First-principles data

Calculations on Pr2Fe2O3S2 in No. 139 with DFT-r2SCAN yield a site-averaged Fe spin moment (incl. induced contributions) of 4 μ_B.
With DFT-r2SCAN, we obtain for Zr5NCl3 in No. 164 a plasma frequency ωp along a of 2.02 eV, a plasma frequency for light polarized along b of 2.02 eV and an ωp,c of 0.01 eV.
With DFT-r2SCAN, we obtain for BaAsTeO6 in No. 149 a N(EF) of 0.30 per eV per atom.
With r²SCAN+U, we obtain for KMnPO4 in No. 2 a G of 17 GPa and a Young's modulus E of 44 GPa.
With MACE-MPA-0+D3(BJ) (machine-learned potential), we obtain for La3AsS3 in P21/m (+1.6% uniaxial strain along [001], other dimensions held) an elastic strain energy of 2.165 meV/atom and a σ_uniaxial (tensile > 0) of 1.524 GPa.
With r²SCAN+U, we obtain for NiAlIrO6 in No. 163 a magnetization M of 0.00 μB/atom.
Calculations on Ac2H2SeS in P-3m1 with DFT-r2SCAN yield a valence-band hole effective mass within the ab plane of 1.7 mₑ and a hole mass parallel to the c-axis of 1.4 mₑ.
Calculations on CsNa2Sc3Se6 in No. 8 with DFT-r2SCAN yield a static relative permittivity of 18.9.